First-principles data

Formula  Space group  Functional  Result
CrVO4-type aluminium orthophosphate  -  SevenNet-l3i5+D3(BJ) (machine-learned potential)  unit cell volume (Z = 4) 233.3 Å³; volume per atom 9.719 Å³
CaTa2O4  Pbcm, No. 57  HSE06  cell volume 348.9 Å³; number of atoms in the cell 28
Na2AgCuTe2  P-6m2, No. 187  r2SCAN50  cell volume V (6 atoms) 149.2 Å³
ordered CdTe0.25Se0.75  P-43m, No. 215  MACE-MPA-0 (machine-learned potential)  unit-cell volume 254.4 Å³; number of atoms in the cell 8; volume per atom 31.80 Å³
HgCd3Se2Te2  P3m1, No. 156  WC  unit cell volume 249.1 Å³; number of atoms in the cell 8; volume per atom 31.13 Å³
Mn4Fe3Ni  I4/mmm, No. 139  r2SCAN  unit cell volume 190.6 Å³; number of formula units Z 2
RbPdP  P4/nmm  vdW-DF3-opt2  cell volume (6 atoms) 180.5 Å³; volume per atom 30.09 Å³
CdGaSbS  R3m, No. 160  r2SCAN  cell volume V (hexagonal axes) 326.3 Å³; number of atoms in the cell 12
IrW7Se16  Amm2, No. 38  r2SCAN+rVV10  unit-cell volume (Z = 2) 997.4 Å³
CoZn2O3  Cm, No. 8  PBEsol  conventional cell volume 139.8 Å³; number of formula units Z 2
BiNbO4  Cmc21  r2SCAN  volume of the conventional unit cell (24 atoms) 333.8 Å³; volume per atom 13.91 Å³
Bi4As2S3  P-3m1, No. 164  SevenNet-l3i5+D3(BJ) (machine-learned potential)  conventional cell volume (Z = 1) 227.4 Å³